{"formula": "Ca2F8NaPu", "sg": "I4/mmm", "xc": "r²SCAN+U", "volume [Å^3/atom]": 13.9}
{"formula": "C5H4Cl2Cu3N3", "sg": "P21/m", "xc": "r²SCAN+rVV10", "energy above the convex hull [meV atom⁻¹]": 220, "atomization energy per atom [eV per atom]": 4.66, "crystal density [g/cm3]": 2.97}
{"formula": "CuLi5O4", "sg": "C2/m", "xc": "PBEsol+U", "remark": "without LO-TO splitting", "highest phonon wavenumber at q = 0 (without LO–TO splitting) [cm^-1]": 654}
{"formula": "In2N5Sc2Y", "sg": "R-3m", "case": "-1.5% biaxial strain in the (0001) plane", "xc": "HSE06 hybrid DFT", "computed minimum direct energy gap [eV]": 2.900}
{"formula": "antifluorite dipotassium sulfide", "case": "on the r2SCAN+rVV10 structure", "xc": "CAM-B3LYP", "computed E_gap [eV]": 6.04}
{"formula": "HfO8P2Sn", "sg": "C2/m", "xc": "r2SCAN meta-GGA", "remark": "has imaginary modes; without LO-TO splitting", "highest phonon wavenumber at q = 0 (without LO–TO splitting) [cm^-1]": 1189}
{"formula": "cubic Ba3SnO(110) on a hexagonal TiB2(0001) substrate", "xc": "r²SCAN+rVV10", "work of separation W_sep [J m-2]": 2.08, "shortest distance across the interface [Å]": 2.84, "work function of Ba3SnO minus that of TiB2 [eV]": -4.29}
{"formula": "TlInMo2O8", "sg": "P-3m1", "xc": "DD-RSH-CAM", "computed E_gap [eV]": 7.43}
{"formula": "yttrium nickel borocarbide", "sg": "I4/mmm", "xc": "r2SCAN meta-GGA", "rms atomic displacement of yttrium per Cartesian direction at 298 K [Å]": 0.068, "rms atomic displacement of nickel per Cartesian direction at 298 K [Å]": 0.066, "rms atomic displacement of boron per Cartesian direction at 298 K [Å]": 0.079, "rms atomic displacement of carbon per Cartesian direction at 298 K [Å]": 0.074}
{"formula": "Al2As2O7Ra", "sg": "R32", "xc": "r2SCAN meta-GGA", "As-site Vzz [×10²¹ V/m²]": -26.1, "electric field gradient asymmetry η at the arsenic nucleus": 0.00, "size of the As NMR quadrupolar coupling CQ [MHz]": 196, "highest As NQR frequency [MHz]": 98.0}
{"formula": "A15 V3Au", "sg": "Pm-3n", "case": "+0.75% biaxial strain in the (111) plane", "xc": "AM05", "D(E) averaged from about 0.2 eV below to about 0.2 eV above EF [states/eV per atom]": 1.804}
{"formula": "Br3CaIn", "sg": "Cmcm", "xc": "r²SCAN+rVV10", "average Bader volume per Ca atom [Å^3]": 13.6, "average Bader volume per In atom [Å^3]": 30.0, "average Bader volume per Br atom [Å^3]": 38.3}
{"formula": "C12A7", "sg": "I-4", "xc": "r2SCAN meta-GGA", "linear pressure coefficient of Eg [meV/GPa]": 12.1, "computed dE_g/d ln V [eV]": -1.27, "computed dE_g^dir/d ln V [eV]": -1.27, "hydrostatic bulk modulus [GPa]": 106}
{"formula": "iron(III) phosphate", "sg": "P63mc", "xc": "r²SCAN+U", "energy above the convex hull [meV atom⁻¹]": 53, "crystal density [g/cm3]": 2.12, "experimental value": "FePO4 (α, trigonal, P3121): density = 3.02 g/cm³"}
{"formula": "AlGa3Sb4", "sg": "Pm", "case": "In-for-Al substitution, 1 in 4", "xc": "MGGAC", "computed maximum gap around the Fermi energy [eV]": 1.139, "computed E_gap (HOMO-LUMO) [eV]": 1.139}
{"formula": "rock-salt MgO(100) on zircon-type HfSiO4(110)", "xc": "r²SCAN+rVV10 with HSE06 band edges", "valence band offset ΔEv (positive if lower in HfSiO4) [eV]": 1.79, "conduction band offset ΔEc (positive if lower in HfSiO4) [eV]": 1.19}